{"formula": "LiLuOF2", "sg": "Cmcm", "xc": "HSE06", "ΔH_f [eV per atom]": -3.5}